monoclinic CuAs₂O₆ in C2/m, #12; DFT (r2SCAN); E_g (r2SCAN starting point of G0W0): 0.82 eV
Ba8Bi4O17 in Cm; derived from DFT (r2SCAN); E_g (r2SCAN starting point of G0W0): 1.31 eV